formula; space group; theory; result
In4NAs3; Pmm2, orthorhombic; PET-OMAD-S (machine-learned potential); "unit cell volume 195.7 Å³; number of atoms in the cell 8"
Cd5SeTe4; Imm2, orthorhombic; PBEsol; "unit cell volume 657.3 Å³; number of formula units Z 2"
MnP-type WP; -; MS1; "unit cell volume 114.9 Å³; number of atoms in the cell 8"
InAlPAs; R3m, rhombohedral; PBEsol+D3(BJ); "unit cell volume (hexagonal axes) 281.0 Å³; number of atoms in the cell 12; volume per atom 23.42 Å³"
Y3Ge2; R-3m, rhombohedral; LDA; unit cell volume (hexagonal axes, 15 atoms) 405.0 Å³
CuInSiGeO6; R3, rhombohedral; SG4; "unit cell volume (hexagonal axes) 283.9 Å³; number of formula units Z 3"
TiAl3; Fmmm, orthorhombic; PBEsol; "unit cell volume 249.2 Å³; number of atoms in the cell 16"
CaCu3Co4O12; Im-3; r2SCAN; "unit cell volume 352.0 Å³; number of atoms in the cell 40; volume per atom 8.800 Å³"
Al6PAs5; P-4m2, tetragonal; TM; "unit cell volume 266.4 Å³; number of formula units Z 1"
Rb2Cu2TiS4; P42/mcm; PBE0; unit cell volume (18 atoms) 424.4 Å³
SrO; Pm-3m; rigid-ion Morse (force field); "unit cell volume (2 atoms) 29.76 Å³; volume per atom 14.88 Å³"
CoMnO4; Cmmm, orthorhombic; r2SCAN; "unit cell volume 106.3 Å³; number of atoms in the cell 12"
ZrTi2Nb6; C2/m, monoclinic; PBEsol; "unit cell volume 318.9 Å³; number of atoms in the cell 18; volume per atom 17.72 Å³"
In3GaP3Sb; Amm2, orthorhombic; r²SCAN+rVV10+SOC; "unit cell volume 418.1 Å³; number of formula units Z 2"
Ag4SrP2; R-3m, rhombohedral; MS-B86bl; unit cell volume (hexagonal axes, 21 atoms) 418.2 Å³
GaThO; Cmcm; PBEsol; "unit cell volume (12 atoms) 223.1 Å³; volume per atom 18.59 Å³"
gamma-AgI; -; r²SCAN+rVV10; unit cell volume (Z = 4) 276.9 Å³
RaNiSi; Cmce, orthorhombic; r2SCAN; "unit cell volume 615.6 Å³; number of atoms in the cell 24"
BaPbP2Se6; P-1; r²SCAN+rVV10; unit cell volume (20 atoms) 550.2 Å³
BiCrO4; Fddd, orthorhombic; r²SCAN+U; "unit cell volume 678.2 Å³; number of formula units Z 8"
Cs4Te3Se; Pm; PET-OMat-S (machine-learned potential); "unit cell volume 373.3 Å³; number of formula units Z 1; volume per atom 46.67 Å³"
Ca2NiPtN; P4/mmm, tetragonal; r2SCAN; unit cell volume (5 atoms) 86.45 Å³
Pt; -; SCAN; unit cell volume (4 atoms) 59.13 Å³
TiFe3P; P4/nmm, tetragonal; r²SCAN+rVV10; "unit cell volume 125.2 Å³; number of atoms in the cell 10"
Ti2VPd; Ama2, orthorhombic; PET-OMAD-S (machine-learned potential); "unit cell volume (16 atoms) 236.2 Å³; volume per atom 14.76 Å³"
Li7O3; R-3, rhombohedral; r2SCAN; unit cell volume (hexagonal axes, Z = 6) 523.2 Å³
CuAu9In2; P4/mmm, tetragonal; r2SCAN; "unit cell volume 211.8 Å³; number of atoms in the cell 12"
Ag4TeSe; P4mm, tetragonal; MACE-MPA-0+D3(BJ) (machine-learned potential); "unit cell volume 148.1 Å³; number of atoms in the cell 6; volume per atom 24.68 Å³"
C12N; R-3, rhombohedral; r²SCAN+rVV10; "unit cell volume (hexagonal axes) 669.2 Å³; number of formula units Z 6"
BaCo2Ga9; P6/mmm, hexagonal; r2SCAN; "unit cell volume 209.9 Å³; number of atoms in the cell 12"
MnSbS2Br; C2/m, monoclinic; PBEsol; unit cell volume (Z = 4) 439.2 Å³
InZr2N3; P-3m1, trigonal; r2SCAN; "unit cell volume 86.64 Å³; number of formula units Z 1; volume per atom 14.44 Å³"